compound  space group  case  theory  work function Φ [eV]
monoclinic Zr6C3O2(1 1 0)  #12  4.7 Å thick film  BEEF-vdW  3.51
Ti2TaO2N  Amm2  (120) surface  DFT (r2SCAN)  3.68
Fe2Co3  I4/mmm  (001) surface  DFT (r2SCAN)  4.00
monoclinic TiTe3(1 0 1)  #11  -  r2SCAN+rVV10  4.66
monoclinic Pd5Se(0 1 0)  #12  6.5 Å thick film  r2SCAN+D3(BJ)  5.02
tetragonal Al8Cr4Y(1 0 0)  #139  Al-terminated, with Al and 4 Cr beneath  DFT (r2SCAN)  4.57
tetragonal In2CoFeLa6(0 0 1)  #107  Fe-terminated, with La4Co beneath  DFT (r2SCAN)  3.10
monoclinic LaBa5S6(1 0 -1)  #12  S-terminated, with Ba5LaS4 beneath  r2SCAN+rVV10  1.73